Simulation summary

Calculations on a vanadium-on-hafnium substitution in O0.6667Hf0.1667Si0.1667 glass (arithmetic mean over sites) with DFT-HSE06 (remark: this method missed its lab check; a learned potential made the glass) yield a vertical CTL (+1 → 0) vs. VBM of 3.19 eV, a vertical transition level (+1 → 0), depth below the conduction band minimum of 2.74 eV, a vertical CTL (0 → +1) vs. VBM of 0.58 eV, a vertical transition level (0 → +1), depth below the conduction band minimum of 5.36 eV, a vertical CTL (0 → -1) vs. VBM of 4.77 eV and a vertical transition level (0 → -1), depth below the conduction band minimum of 1.17 eV.